Task: estimate the r2SCAN meta-GGA result for Au7GaSr2 (P-4m2, #115).
Answer: formation energy relative to the convex hull 73 meV per atom, cohesive energy of the solid 3.55 eV atom⁻¹, electronic DOS g(E_F) 0.38 per eV per atom, bare electronic specific heat coefficient γ 9.1 mJ/(mol K²), mass per unit volume 12.03 g cm⁻³ and ΔE_f with SOC -0.508 eV atom⁻¹

Task: estimate the r2SCAN meta-GGA result for ZrTa4Nb (P-3m1).
Answer: formation energy relative to the convex hull 98 meV per atom, cohesive energy of the solid 7.23 eV atom⁻¹, electronic DOS g(E_F) 1.41 per eV per atom, bare electronic specific heat coefficient γ 19.86 mJ/(mol K²), mass per unit volume 13.45 g cm⁻³ and ΔE_f with SOC 0.088 eV atom⁻¹

Task: estimate the r2SCAN meta-GGA result for HfPd5Sn (P4/mmm).
Answer: formation energy relative to the convex hull 24 meV per atom, cohesive energy of the solid 5.01 eV atom⁻¹, electronic DOS g(E_F) 0.20 per eV per atom, bare electronic specific heat coefficient γ 3.36 mJ/(mol K²), mass per unit volume 11.43 g cm⁻³ and ΔE_f with SOC -0.703 eV atom⁻¹

Q: What does r2SCAN meta-GGA give for MnPtRhTi (F-43m, #216)?
A: The formation energy relative to the convex hull is 57 meV per atom, the cohesive energy of the solid is 5.52 eV atom⁻¹, the electronic DOS g(E_F) is 0.71 per eV per atom, the bare electronic specific heat coefficient γ is 6.68 mJ/(mol K²), the mass per unit volume is 11.19 g cm⁻³ and the ΔE_f with SOC is -0.757 eV atom⁻¹.

Q: What does r2SCAN meta-GGA give for C3MgZr4 (R-3m, #166)?
A: The formation energy relative to the convex hull is 16 meV per atom, the cohesive energy of the solid is 6.71 eV atom⁻¹, the electronic DOS g(E_F) is 0.30 per eV per atom, the bare electronic specific heat coefficient γ is 5.60 mJ/(mol K²) and the mass per unit volume is 5.50 g cm⁻³.

Q: What does r2SCAN meta-GGA give for PdS5Ta2 (C2/m, #12)?
A: The formation energy relative to the convex hull is 3 meV per atom, the cohesive energy of the solid is 5.37 eV atom⁻¹, the electronic DOS g(E_F) is 0.31 per eV per atom, the bare electronic specific heat coefficient γ is 5.84 mJ/(mol K²), the mass per unit volume is 6.78 g cm⁻³ and the ΔE_f with SOC is -1.017 eV atom⁻¹.

Task: estimate the r2SCAN meta-GGA result for N2SbSnZr4 (P-6m2, #187).
Answer: formation energy relative to the convex hull 114 meV per atom, cohesive energy of the solid 5.98 eV atom⁻¹, electronic DOS g(E_F) 0.51 per eV per atom, bare electronic specific heat coefficient γ 9.68 mJ/(mol K²), mass per unit volume 7.55 g cm⁻³ and ΔE_f with SOC -1.217 eV atom⁻¹

Task: estimate the r²SCAN+rVV10 result for Y4SnSbTe2 (P2/m).
Answer: formation energy relative to the convex hull 1 meV per atom, cohesive energy of the solid 5.01 eV atom⁻¹, electronic DOS g(E_F) 0.25 per eV per atom, bare electronic specific heat coefficient γ 4.72 mJ/(mol K²), mass per unit volume 5.98 g cm⁻³ and ΔE_f with SOC -1.423 eV atom⁻¹

Q: What does r2SCAN meta-GGA give for Sc2Ru3Al (Cmmm)?
A: The formation energy relative to the convex hull is 17 meV per atom, the cohesive energy of the solid is 5.68 eV atom⁻¹, the electronic DOS g(E_F) is 0.77 per eV per atom, the bare electronic specific heat coefficient γ is 10.86 mJ/(mol K²) and the mass per unit volume is 7.61 g cm⁻³.

Task: estimate the r2SCAN meta-GGA result for RuSi2Y2 (C2/m, #12).
Answer: formation energy relative to the convex hull 0.0 meV per atom, cohesive energy of the solid 5.70 eV atom⁻¹, electronic DOS g(E_F) 0.51 per eV per atom, bare electronic specific heat coefficient γ 6.00 mJ/(mol K²) and mass per unit volume 5.63 g cm⁻³

Q: What does r2SCAN meta-GGA give for Ba3Ir4Zn4 (I-43m)?
A: The formation energy relative to the convex hull is 36 meV per atom, the cohesive energy of the solid is 4.02 eV atom⁻¹, the electronic DOS g(E_F) is 0.05 per eV per atom, the bare electronic specific heat coefficient γ is 1.2 mJ/(mol K²), the mass per unit volume is 9.71 g cm⁻³ and the ΔE_f with SOC is -0.327 eV atom⁻¹.

Q: What does r2SCAN meta-GGA give for Rh4AgGa5 (P4/mmm)?
A: The formation energy relative to the convex hull is 76 meV per atom, the cohesive energy of the solid is 4.42 eV atom⁻¹, the electronic DOS g(E_F) is 0.33 per eV per atom, the bare electronic specific heat coefficient γ is 7.9 mJ/(mol K²) and the mass per unit volume is 10.14 g cm⁻³.

Q: What does r2SCAN meta-GGA give for BPt6Sc2 (R-3m, #166)?
A: The formation energy relative to the convex hull is 34 meV per atom, the cohesive energy of the solid is 6.39 eV atom⁻¹, the electronic DOS g(E_F) is 0.33 per eV per atom, the bare electronic specific heat coefficient γ is 7.02 mJ/(mol K²), the mass per unit volume is 15.4 g cm⁻³ and the ΔE_f with SOC is -0.981 eV atom⁻¹.

Q: What does r2SCAN meta-GGA give for Ba5GaSi2 (I4/mcm)?
A: The formation energy relative to the convex hull is 37 meV per atom, the cohesive energy of the solid is 3.22 eV atom⁻¹, the electronic DOS g(E_F) is 0.49 per eV per atom, the bare electronic specific heat coefficient γ is 9.12 mJ/(mol K²) and the mass per unit volume is 4.29 g cm⁻³.

Q: What does r2SCAN meta-GGA give for Au2CTi2 (R-3m, #166)?
A: The formation energy relative to the convex hull is 64 meV per atom, the cohesive energy of the solid is 5.39 eV atom⁻¹, the electronic DOS g(E_F) is 0.34 per eV per atom, the bare electronic specific heat coefficient γ is 4.05 mJ/(mol K²), the mass per unit volume is 11.34 g cm⁻³ and the ΔE_f with SOC is -0.624 eV atom⁻¹.

Q: What does r2SCAN meta-GGA give for AgPt2Zn (P4/mmm, #123)?
A: The formation energy relative to the convex hull is 18 meV per atom, the cohesive energy of the solid is 4.26 eV atom⁻¹, the electronic DOS g(E_F) is 0.30 per eV per atom, the bare electronic specific heat coefficient γ is 2.88 mJ/(mol K²), the mass per unit volume is 15.43 g cm⁻³ and the ΔE_f with SOC is -0.308 eV atom⁻¹.

Task: estimate the r2SCAN meta-GGA result for Ag3Sb4S8 (C2/m).
Answer: formation energy relative to the convex hull 107 meV per atom, cohesive energy of the solid 2.98 eV atom⁻¹, electronic DOS g(E_F) 0.42 per eV per atom, bare electronic specific heat coefficient γ 14.8 mJ/(mol K²), mass per unit volume 5.37 g cm⁻³ and ΔE_f with SOC -0.147 eV atom⁻¹

Q: What does r2SCAN meta-GGA give for AgAu6Cu5 (Immm, #71)?
A: The formation energy relative to the convex hull is 16 meV per atom, the cohesive energy of the solid is 3.62 eV atom⁻¹, the electronic DOS g(E_F) is 0.29 per eV per atom, the bare electronic specific heat coefficient γ is 8.2 mJ/(mol K²), the mass per unit volume is 14.81 g cm⁻³ and the ΔE_f with SOC is -0.055 eV atom⁻¹.

Task: estimate the r2SCAN meta-GGA result for Ca2PdSi3Zn4 (P-4m2, #115).
Answer: formation energy relative to the convex hull 81 meV per atom, cohesive energy of the solid 3.22 eV atom⁻¹, electronic DOS g(E_F) 0.29 per eV per atom, bare electronic specific heat coefficient γ 6.9 mJ/(mol K²) and mass per unit volume 4.98 g cm⁻³

Q: What does r2SCAN meta-GGA give for CaGa2Pt2Ti (P-3m1, #164)?
A: The formation energy relative to the convex hull is 17 meV per atom, the cohesive energy of the solid is 4.90 eV atom⁻¹, the electronic DOS g(E_F) is 0.53 per eV per atom, the bare electronic specific heat coefficient γ is 7.56 mJ/(mol K²), the mass per unit volume is 9.24 g cm⁻³ and the ΔE_f with SOC is -0.923 eV atom⁻¹.

Task: estimate the r²SCAN+rVV10 result for Fe2NiTe2 (Ibam, #72).
Answer: formation energy relative to the convex hull 62 meV per atom, cohesive energy of the solid 4.04 eV atom⁻¹, electronic DOS g(E_F) 0.08 per eV per atom, bare electronic specific heat coefficient γ 0.95 mJ/(mol K²), mass per unit volume 7.00 g cm⁻³ and ΔE_f with SOC -0.081 eV atom⁻¹

Task: estimate the r²SCAN+rVV10 result for LaSbTe (P4/nmm).
Answer: formation energy relative to the convex hull 0.0 meV per atom, cohesive energy of the solid 4.67 eV atom⁻¹, electronic DOS g(E_F) 0.23 per eV per atom, bare electronic specific heat coefficient γ 1.62 mJ/(mol K²), mass per unit volume 6.92 g cm⁻³ and ΔE_f with SOC -1.493 eV atom⁻¹

Q: What does r2SCAN meta-GGA give for Sr2RhIr3Sn4 (P-4m2)?
A: The formation energy relative to the convex hull is 0.0 meV per atom, the cohesive energy of the solid is 4.92 eV atom⁻¹, the electronic DOS g(E_F) is 0.49 per eV per atom, the bare electronic specific heat coefficient γ is 11.4 mJ/(mol K²), the mass per unit volume is 9.92 g cm⁻³ and the ΔE_f with SOC is -0.559 eV atom⁻¹.

Task: estimate the r2SCAN meta-GGA result for Ti4HgCdN2 (P-6m2).
Answer: formation energy relative to the convex hull 0.0 meV per atom, cohesive energy of the solid 4.86 eV atom⁻¹, electronic DOS g(E_F) 0.47 per eV per atom, bare electronic specific heat coefficient γ 8.88 mJ/(mol K²), mass per unit volume 7.77 g cm⁻³ and ΔE_f with SOC -1.140 eV atom⁻¹